Within r2SCAN+rVV10, orthorhombic Ta2CoS5 [Cmcm, No. 63] is found to have a ρλ along the worst axis of 519 ×10⁻¹⁶ Ω m². Within DFT (r2SCAN), tetragonal Hg2GeS4 [I-4, No. 82] is found to have a volume per atom of 24.0 Å3/atom. Within DFT (r2SCAN), HfTiPd4 [C2/m] is found to have an interband contribution to ε2 at 0.5 eV of 31, an interband contribution to ε2 at 0.75 eV of 28, an interband contribution to ε2 at 1 eV of 26, an interband contribution to ε2 at 1.25 eV of 14, an interband contribution to ε2 at 1.5 eV of 11 and an interband contribution to ε2 at 2 eV of 14. Within r2SCAN+U, monoclinic GdVP2O8 [C2, No. 5] (T = 600 K) is found to have a frequency at which the normalised accumulated lattice thermal conductivity reaches 50% of 66 cm-1 and a frequency at which the normalised accumulated lattice thermal conductivity reaches 90% of 453 cm-1.